Computed values

According to HSE, Tl2TiO5 (space group Pnma) has a volume of the unit cell (Z = 4) of 424.3 Å³.
At the r²SCAN level, TiBi2 (space group Fddd, No. 70) shows a volume of the unit cell (48 atoms) of 1166 Å³.
According to GGA-PBEsol, FeCoPt3Ni4 (space group Cm, No. 8) has a volume of the unit cell (18 atoms) of 219.5 Å³.
According to r²SCAN-L, SiGe (space group P-4m2, No. 115) has a volume of the unit cell of 171.0 Å³, a number of atoms in the cell of 8 and a volume per atom of 21.37 Å³.
At the r²SCAN level, SrAgAsO4 (space group Cmcm) shows a volume of the unit cell (Z = 4) of 425.3 Å³.
According to r²SCAN, TiO2 (space group Pbcn, No. 60) has a volume of the unit cell of 372.2 Å³ and a number of formula units Z of 12.
At the r²SCAN+D3(BJ) level, InGaTe3 (space group Cmc2_1, No. 36) shows a volume of the unit cell (Z = 4) of 644.4 Å³.
At the r²SCAN+U level, BaCu2O4 (space group I41/a) shows a volume of the unit cell of 372.7 Å³, a number of atoms in the cell of 28 and a volume per atom of 13.31 Å³.